| crystal | space group | theory | unit cell volume [Å³] | number of atoms in the cell |
|---|---|---|---|---|
| K2Te | P4/nmm | SevenNet-l3i5 (machine-learned potential) | 253.6 | 6 |